In2SnO5 (space group Cmcm), at 300 K
functional: r2SCAN
κL along a in a single 100 nm grain: 5.4 W/(m K)
lattice thermal conductivity κL of an individual 100 nm crystallite along the b axis: 3.9 W/(m K)
lattice thermal conductivity along the c axis within a single 100 nm grain: 6.5 W/(m K)

orthorhombic PtZnCuO4 (space group Imma, no. 74), at 300 kelvin
functional: r2SCAN
κL along a in a single 100 nm grain: 10 W/(m K)
lattice thermal conductivity κL of an individual 100 nm crystallite along the b axis: 19 W/(m K)
lattice thermal conductivity along the c axis within a single 100 nm grain: 7.7 W/(m K)

triclinic Zr3Gd4O12 (space group P-1, no. 2), at 600 kelvin
functional: r2SCAN
κL along a in a single 100 nm grain: 1.6 W/(m K)
lattice thermal conductivity κL of an individual 100 nm crystallite along the b axis: 1.6 W/(m K)
lattice thermal conductivity along the c axis within a single 100 nm grain: 1.5 W/(m K)

γ-CuMoO4 (space group P-1), at 300 K
functional: r2SCAN
κL along a in a single 100 nm grain: 2.8 W/(m K)
lattice thermal conductivity κL of an individual 100 nm crystallite along the b axis: 1.5 W/(m K)
lattice thermal conductivity along the c axis within a single 100 nm grain: 1.8 W/(m K)

orthorhombic TaO2I (space group Cmcm, no. 63), at 300 kelvin
functional: r²SCAN+rVV10
κL along a in a single 100 nm grain: 15 W/(m K)
lattice thermal conductivity κL of an individual 100 nm crystallite along the b axis: 0.55 W/(m K)
lattice thermal conductivity along the c axis within a single 100 nm grain: 10 W/(m K)

SrCa2Bi2 (space group P-3m1), at 300 K
functional: r²SCAN+rVV10
κL along a in a single 100 nm grain: 1.6 W/(m K)
lattice thermal conductivity κL of an individual 100 nm crystallite along the b axis: 1.6 W/(m K)
lattice thermal conductivity along the c axis within a single 100 nm grain: 1.6 W/(m K)

RbCrV2O7 (space group P2/c), at 300 K
functional: r²SCAN+U
κL along a in a single 100 nm grain: 1.1 W/(m K)
lattice thermal conductivity κL of an individual 100 nm crystallite along the b axis: 3.5 W/(m K)
lattice thermal conductivity along the c axis within a single 100 nm grain: 4.5 W/(m K)

orthorhombic MgCa3O4 (space group Cmmm, no. 65), at 300 kelvin
functional: r2SCAN
κL along a in a single 100 nm grain: 4.8 W/(m K)
lattice thermal conductivity κL of an individual 100 nm crystallite along the b axis: 4.3 W/(m K)
lattice thermal conductivity along the c axis within a single 100 nm grain: 5.0 W/(m K)

orthorhombic CdMg3O4 (space group Pmmm, no. 47), at 300 kelvin
functional: r2SCAN
κL along a in a single 100 nm grain: 7.7 W/(m K)
lattice thermal conductivity κL of an individual 100 nm crystallite along the b axis: 5.0 W/(m K)
lattice thermal conductivity along the c axis within a single 100 nm grain: 3.8 W/(m K)

tetragonal ZrBa2Te2S2 (space group I4/mmm, no. 139), at 300 kelvin
functional: r²SCAN+rVV10
κL along a in a single 100 nm grain: 3.1 W/(m K)
lattice thermal conductivity κL of an individual 100 nm crystallite along the b axis: 3.1 W/(m K)
lattice thermal conductivity along the c axis within a single 100 nm grain: 0.90 W/(m K)

MgMo2O2(PO4)2 (space group P-1), at 600 K
functional: r²SCAN+U
κL along a in a single 100 nm grain: 2.2 W/(m K)
lattice thermal conductivity κL of an individual 100 nm crystallite along the b axis: 3.7 W/(m K)
lattice thermal conductivity along the c axis within a single 100 nm grain: 2.4 W/(m K)

monoclinic Ca2TeO5 (space group C2/c, no. 15), at 300 kelvin
functional: r2SCAN
κL along a in a single 100 nm grain: 3.2 W/(m K)
lattice thermal conductivity κL of an individual 100 nm crystallite along the b axis: 2.9 W/(m K)
lattice thermal conductivity along the c axis within a single 100 nm grain: 4.2 W/(m K)

triclinic CrInLa3S7 (space group P1, no. 1), at 300 kelvin
functional: r2SCAN
κL along a in a single 100 nm grain: 0.72 W/(m K)
lattice thermal conductivity κL of an individual 100 nm crystallite along the b axis: 0.53 W/(m K)
lattice thermal conductivity along the c axis within a single 100 nm grain: 0.55 W/(m K)

SrAlB3O7 (space group Cmme), at 600 K
functional: r2SCAN
κL along a in a single 100 nm grain: 5.3 W/(m K)
lattice thermal conductivity κL of an individual 100 nm crystallite along the b axis: 5.6 W/(m K)
lattice thermal conductivity along the c axis within a single 100 nm grain: 4.6 W/(m K)

Na2Li3FeO4 (space group Pnnm), at 300 K
functional: r²SCAN+U
κL along a in a single 100 nm grain: 2.1 W/(m K)
lattice thermal conductivity κL of an individual 100 nm crystallite along the b axis: 1.9 W/(m K)
lattice thermal conductivity along the c axis within a single 100 nm grain: 2.3 W/(m K)

monoclinic ZnCu2GeTe2S2 (space group C2, no. 5), at 300 kelvin
functional: r2SCAN
κL along a in a single 100 nm grain: 2.7 W/(m K)
lattice thermal conductivity κL of an individual 100 nm crystallite along the b axis: 3.0 W/(m K)
lattice thermal conductivity along the c axis within a single 100 nm grain: 3.0 W/(m K)

CuMg30AlO32 (space group P4/mmm), at 300 K
functional: r2SCAN
κL along a in a single 100 nm grain: 11 W/(m K)
lattice thermal conductivity κL of an individual 100 nm crystallite along the b axis: 11 W/(m K)
lattice thermal conductivity along the c axis within a single 100 nm grain: 10 W/(m K)

trigonal CrMnNaF6 (space group P321, no. 150), at 300 kelvin
functional: r²SCAN+U
κL along a in a single 100 nm grain: 1.9 W/(m K)
lattice thermal conductivity κL of an individual 100 nm crystallite along the b axis: 1.9 W/(m K)
lattice thermal conductivity along the c axis within a single 100 nm grain: 1.5 W/(m K)

Ca2Mo3O8 (space group P-1), at 600 K
functional: r²SCAN+U
κL along a in a single 100 nm grain: 2.9 W/(m K)
lattice thermal conductivity κL of an individual 100 nm crystallite along the b axis: 4.0 W/(m K)
lattice thermal conductivity along the c axis within a single 100 nm grain: 2.5 W/(m K)

orthorhombic NiFeO5P (space group Pnma, no. 62), at 300 kelvin
functional: r²SCAN+U
κL along a in a single 100 nm grain: 3.0 W/(m K)
lattice thermal conductivity κL of an individual 100 nm crystallite along the b axis: 4.4 W/(m K)
lattice thermal conductivity along the c axis within a single 100 nm grain: 3.1 W/(m K)

tetragonal GaTlTe2 (space group I4/mcm, no. 140), at 300 kelvin
functional: r²SCAN+rVV10
κL along a in a single 100 nm grain: 0.27 W/(m K)
lattice thermal conductivity κL of an individual 100 nm crystallite along the b axis: 0.27 W/(m K)
lattice thermal conductivity along the c axis within a single 100 nm grain: 1.2 W/(m K)

SrSnV2O8 (space group C2/c), at 300 K
functional: r2SCAN
κL along a in a single 100 nm grain: 1.3 W/(m K)
lattice thermal conductivity κL of an individual 100 nm crystallite along the b axis: 2.0 W/(m K)
lattice thermal conductivity along the c axis within a single 100 nm grain: 1.3 W/(m K)

orthorhombic HgNaPO4 (space group Cmcm, no. 63), at 300 kelvin
functional: r2SCAN
lattice thermal conductivity κL of an individual 100 nm crystallite along the b axis: 1.0 W/(m K)

monoclinic AlGa2BiSe6 (space group C2/c, no. 15), at 300 kelvin
functional: r²SCAN+rVV10
κL along a in a single 100 nm grain: 0.47 W/(m K)
lattice thermal conductivity κL of an individual 100 nm crystallite along the b axis: 0.71 W/(m K)
lattice thermal conductivity along the c axis within a single 100 nm grain: 1.2 W/(m K)

monoclinic SnCdAg2Te3S (space group Cm, no. 8), at 300 kelvin
functional: r²SCAN+rVV10
κL along a in a single 100 nm grain: 0.60 W/(m K)
lattice thermal conductivity κL of an individual 100 nm crystallite along the b axis: 0.54 W/(m K)
lattice thermal conductivity along the c axis within a single 100 nm grain: 0.48 W/(m K)

orthorhombic ScCuSrS3 (space group Cmcm, no. 63), at 300 kelvin
functional: r2SCAN
κL along a in a single 100 nm grain: 3.2 W/(m K)
lattice thermal conductivity κL of an individual 100 nm crystallite along the b axis: 1.3 W/(m K)
lattice thermal conductivity along the c axis within a single 100 nm grain: 1.9 W/(m K)

Mg3Ni5O8 (space group R-3m), at 600 K
functional: r²SCAN+U
κL along a in a single 100 nm grain: 7.2 W/(m K)
lattice thermal conductivity κL of an individual 100 nm crystallite along the b axis: 7.2 W/(m K)
lattice thermal conductivity along the c axis within a single 100 nm grain: 6.0 W/(m K)

rhombohedral ScYO3 (space group R-3, no. 148), at 600 kelvin
functional: r2SCAN
κL along a in a single 100 nm grain: 3.5 W/(m K)
lattice thermal conductivity κL of an individual 100 nm crystallite along the b axis: 3.5 W/(m K)
lattice thermal conductivity along the c axis within a single 100 nm grain: 3.2 W/(m K)

tetragonal InMnAg2Se4 (space group I-4, no. 82), at 300 kelvin
functional: r²SCAN+rVV10
remark: metallic, and in good metals electrons carry most of the heat; the lattice part leaves out scattering by electrons, so may be too high
κL along a in a single 100 nm grain: 0.70 W/(m K)
lattice thermal conductivity κL of an individual 100 nm crystallite along the b axis: 0.70 W/(m K)
lattice thermal conductivity along the c axis within a single 100 nm grain: 0.66 W/(m K)

orthorhombic AlFeZnO4 (space group Imma, no. 74), at 600 kelvin
functional: r²SCAN+U
κL along a in a single 100 nm grain: 6.2 W/(m K)
lattice thermal conductivity κL of an individual 100 nm crystallite along the b axis: 6.4 W/(m K)
lattice thermal conductivity along the c axis within a single 100 nm grain: 5.7 W/(m K)

trigonal MgCa2Cs3Cl9 (space group P-3m1, no. 164), at 300 kelvin
functional: r²SCAN+rVV10
κL along a in a single 100 nm grain: 0.84 W/(m K)
lattice thermal conductivity κL of an individual 100 nm crystallite along the b axis: 0.84 W/(m K)
lattice thermal conductivity along the c axis within a single 100 nm grain: 0.81 W/(m K)

monoclinic TiMgSiO5 (space group Cc, no. 9), at 300 kelvin
functional: r2SCAN
κL along a in a single 100 nm grain: 3.0 W/(m K)
lattice thermal conductivity κL of an individual 100 nm crystallite along the b axis: 3.8 W/(m K)
lattice thermal conductivity along the c axis within a single 100 nm grain: 3.1 W/(m K)